Computed values

Compound; Space group; Method; Slope of ln(magnetic moment) vs. ln(volume); Bulk modulus of elasticity [GPa]
V5Ni4Pd; P4/mmm; DFT (r2SCAN); 7.25; 193